Computed values

Compound & Symmetry & System & Functional & Remark & Result & experiment \\
\hline
Au5Sn with zinc occupying 4 out of 20 gold sites and antimony occupying 1 out of 4 tin sites & - & - & r2SCAN meta-GGA & it fails the test of stability & volume change vs. the unreacted elements 1.67 %; enthalpy of formation -0.0836 eV/atom; energy relative to competing phases 0.0687 eV/atom & - \\
monoclinic Y2IrSe5 & #8 & - & PET-MAD, harmonic, at constant volume, on a structure that the potential relaxed and DFT didn't & - & harmonic heat capacity at 298 K by a learned potential 190.4 J/(mol K) & - \\
tetragonal CoNi9Zn2 & #123 & - & r2SCAN meta-GGA & - & energy above the ground-state hull 11 meV/atom; cohesive energy 4.21 eV/atom; DOS at the Fermi level 0.62 per eV per atom; band-structure Sommerfeld coefficient γ_band 17.6 mJ/(mol K²); density 9.13 g cm⁻³ & - \\
orthorhombic YCrFeCoC & #47 & ε_biax = -4.5% in the (001) plane, all other strains zero & PBEsol+DMFT & - & electronic specific heat coefficient 25.075 mJ/(mol K²) & - \\
rhombohedral elemental antimony (Sb) & - & - & r2SCAN+rVV10, quasi-harmonic to first order, at constant pressure, with the electrons' part, if any & - & constant-pressure heat capacity Cp at 300 K computed with the r2SCAN functional 24.7 J/(mol K) & heat capacity 25.5 J/(mol K) (normal conditions) \\
hexagonal CdMoN2 & #186 & - & PBEsol+DMFT & - & electronic specific heat coefficient 1.168 mJ/(mol K²) & - \\
monoclinic BaNi3P2 & #12 & - & PBEsol+DMFT & - & electronic specific heat coefficient 12.348 mJ/(mol K²) & - \\
Cu3Au-type ScPt3 & - & - & r2SCAN, harmonic & - & edge wavenumber ratio ν_high/ν_low for the first gap in the r2SCAN lattice vibration spectrum (1 in the absence of a gap) 1.18; r2SCAN zero-point vibrational energy 27.3 meV/atom; vibrational entropy S_vib at 298 K (r2SCAN) 144.8 J/(mol K) & - \\
rhombohedral LaNbN2 & #166 & - & r2SCAN, harmonic, at constant volume & - & r²SCAN-calculated harmonic lattice heat capacity Cv at 298 K 82.4 J/(mol K) & - \\
monoclinic MgZr2Pd2Zn2 & #12 & - & r2SCAN meta-GGA & - & energy above the ground-state hull 54 meV/atom; cohesive energy 3.97 eV/atom; DOS at the Fermi level 0.57 per eV per atom; band-structure Sommerfeld coefficient γ_band 9.38 mJ/(mol K²); density 7.51 g cm⁻³ & - \\
cubic TaAgCo4 & #216 & lattice fixed to that of TaRhCo4 & PBEsol+DMFT & - & electronic specific heat coefficient 40.896 mJ/(mol K²) & - \\
orthorhombic MgZr2Ta & #47 & - & r2SCAN meta-GGA & - & energy above the ground-state hull 111 meV/atom; cohesive energy 5.16 eV/atom; DOS at the Fermi level 1.17 per eV per atom; band-structure Sommerfeld coefficient γ_band 11.00 mJ/(mol K²); density 7.50 g cm⁻³; heat of formation with spin-orbit effects included 0.097 eV/atom & - \\
tetragonal Ag4Zn3Al & #139 & - & r2SCAN meta-GGA & - & energy above the ground-state hull 29 meV/atom; cohesive energy 2.46 eV/atom; DOS at the Fermi level 0.23 per eV per atom; band-structure Sommerfeld coefficient γ_band 4.40 mJ/(mol K²); density 8.67 g cm⁻³ & - \\
hexagonal YbTa2B6 & #191 & - & r2SCAN meta-GGA & - & energy above the ground-state hull 0.0 meV/atom; cohesive energy 6.88 eV/atom; DOS at the Fermi level 0.28 per eV per atom; band-structure Sommerfeld coefficient γ_band 5.94 mJ/(mol K²); density 11.38 g cm⁻³; heat of formation with spin-orbit effects included -0.768 eV/atom & - \\
tetragonal Ba6Ga2O8(O2) & #87 & - & a learned potential, harmonic, at constant volume, without any electrons' part, on a structure that the potential relaxed and DFT didn't & - & harmonic heat capacity at 298 K by a learned potential 382 J/(mol K) & - \\
orthorhombic NbCuSiSb & #63 & - & PET-MAD, harmonic, on a structure that the potential relaxed and DFT didn't & - & edge ratio ν_high/ν_low of the lowest-lying vibrational band gap predicted by an ML potential (1 for a gapless spectrum) 1; ZPE (MLIP) 36.7 meV/atom; MLIP vibrational entropy S_vib at 298 K 117.2 J/(mol K) & - \\
orthorhombic NbWB2 & #38 & - & PBEsol+DMFT & - & electronic specific heat coefficient 3.912 mJ/(mol K²) & - \\
hexagonal GaTi3N2 & #194 & - & a learned potential, quasi-harmonic to first order, at constant pressure, without any electrons' part, on a structure that the potential relaxed and DFT didn't & - & heat capacity at constant pressure at 300 K by a learned potential 118.2 J/(mol K) & - \\
tetragonal Y5Ru4Pd & #123 & - & r2SCAN meta-GGA & - & energy above the ground-state hull 17 meV/atom; cohesive energy 5.43 eV/atom; DOS at the Fermi level 0.49 per eV per atom; band-structure Sommerfeld coefficient γ_band 11.6 mJ/(mol K²); density 7.99 g cm⁻³ & - \\
orthorhombic RuCo2NiRh2Al6 & #25 & - & PBEsol+DMFT & - & electronic specific heat coefficient 10.40 mJ/(mol K²) & - \\
orthorhombic Mg2ZrPd2 & #65 & - & r2SCAN meta-GGA & - & energy above the ground-state hull 101 meV/atom; cohesive energy 3.96 eV/atom; DOS at the Fermi level 0.68 per eV per atom; band-structure Sommerfeld coefficient γ_band 8.05 mJ/(mol K²); density 6.16 g cm⁻³ & - \\
tetragonal CaRuO4 & #141 & - & r2SCAN meta-GGA & - & heat capacity at constant volume (50 K) 27.0 J/(mol K); heat capacity at constant volume (100 K) 65.4 J/(mol K); heat capacity at constant volume (200 K) 101.4 J/(mol K); heat capacity at constant volume (298 K) 117.6 J/(mol K); heat capacity at constant volume (600 K) 138.6 J/(mol K); heat capacity at constant volume (1000 K) 145.2 J/(mol K) & - \\
HfV2C2 & R-3m & - & PBEsol+DMFT & - & electronic specific heat coefficient 6.240 mJ/(mol K²) & - \\
monoclinic TiSeTe & #11 & lattice fixed to that of HfSeTe & PBEsol+DMFT & - & electronic specific heat coefficient 2.100 mJ/(mol K²) & - \\
rhombohedral stannic selenide (SnSe2) & #166 & - & r2SCAN+rVV10 & - & heat capacity at constant volume (50 K) 27.3 J/(mol K); heat capacity at constant volume (100 K) 53.7 J/(mol K); heat capacity at constant volume (200 K) 68.4 J/(mol K); heat capacity at constant volume (298 K) 71.7 J/(mol K); heat capacity at constant volume (600 K) 74.1 J/(mol K); heat capacity at constant volume (1000 K) 74.4 J/(mol K) & SnSe2 (P-3m1): heat capacity 76.7 J/(mol K) (298.15 K) \\
rhombohedral YScGeSe & #160 & - & r2SCAN meta-GGA & - & energy above the ground-state hull 23 meV/atom; cohesive energy 5.15 eV/atom; DOS at the Fermi level 0.14 per eV per atom; band-structure Sommerfeld coefficient γ_band 1.28 mJ/(mol K²); density 5.15 g cm⁻³ & - \\
monoclinic La2PdAg & #11 & - & r2SCAN meta-GGA & - & energy above the ground-state hull 17 meV/atom; cohesive energy 4.25 eV/atom; DOS at the Fermi level 0.92 per eV per atom; band-structure Sommerfeld coefficient γ_band 8.68 mJ/(mol K²); density 7.52 g cm⁻³ & - \\
rhombohedral HgGa4As4S & #160 & - & r2SCAN meta-GGA & - & phonon entropy Sph(50 K) 52 J/(mol K); phonon entropy Sph(100 K) 129 J/(mol K); phonon entropy Sph(200 K) 258 J/(mol K); phonon entropy Sph(298 K) 347 J/(mol K); phonon entropy Sph(600 K) 515 J/(mol K); phonon entropy Sph(1000 K) 641 J/(mol K) & - \\
cubic V3Te & #223 & - & PBEsol+DMFT & - & electronic specific heat coefficient 8.228 mJ/(mol K²) & - \\
cubic Mo2IrNiSi2 & #216 & - & PBEsol+DMFT & - & electronic specific heat coefficient 25.968 mJ/(mol K²) & - \\
Ce2ONS & P3m1 & - & r2SCAN meta-GGA & - & energy above the ground-state hull 0.0 meV/atom; cohesive energy 6.39 eV/atom; DOS at the Fermi level 0.95 per eV per atom; band-structure Sommerfeld coefficient γ_band 11.20 mJ/(mol K²); density 6.22 g cm⁻³ & - \\
τ1-Fe3Al3Si2 & - & - & r2SCAN meta-GGA & - & energy above the ground-state hull 95 meV/atom; cohesive energy 4.45 eV/atom; DOS at the Fermi level 0.33 per eV per atom; band-structure Sommerfeld coefficient γ_band 6.16 mJ/(mol K²); density 5.07 g cm⁻³ & - \\